DFT results

Crystal & Space group & experiment & Theory & Remark & Magnetic moment per atom [Bohr magnetons per atom] \\
\hline
CuRb$_2$ICl$_3$ & Aea2 & - & r2SCAN+rVV10 & - & 0.0 \\
Ni2Cu & P-3m1 & - & r2SCAN-L & - & 0.3 \\
UIn$_2$NaBr$_6$ & R3 & - & r2SCAN+U & - & 0.3 \\
CdI2-type titanium ditelluride & - & - & vdW-DF-cx & - & 0.0 \\
double perovskite ReMnCa$_2$O$_6$ & - & - & r2SCAN+U & - & 0.4 \\
NiVC & Pmma & - & r2SCAN & the magnetic order is undecided & 0.2 \\
pyrochlore Ir$_2$Eu$_2$O$_7$ & - & - & r2SCAN & - & 1.2 \\
InSbSi2Te6 & P312 & - & r2SCAN+rVV10 & - & 0.0 \\
MnRhCaSi$_2$ & I$\bar{4}$m2 & - & PBEsol+SOC & - & 0.5 \\
Fe$_4$Ge & I4/m & - & r2SCAN & - & 2.1 \\
Cu$_3$TaPo$_4$ & P$\bar{4}$3m & - & r2SCAN+rVV10 & - & 0.0 \\
Cu$_2$ZnMnTe$_4$ & P$\bar{4}$2m & - & HSE06 & not the ground state & 0.0 \\
Al$_3$MnTiZr$_2$ & P6mm & - & mBEEF & doubtful & 0.3 \\
Au2Mn & I4/mmm & saturation moment per atom 1.16 μB (tetragonal, in a saturating field, field-induced ferromagnetic state, extrapolated to infinite field and 0 K, magnetization) & r2SCAN & - & 1.4 \\
iron diantimonide (FeSb$_2$) & I4/mcm & - & r2SCAN+SOC & - & 0.9 \\
Hg3Te2Se & Imm2 & - & r2SCAN+rVV10 & - & 0.0 \\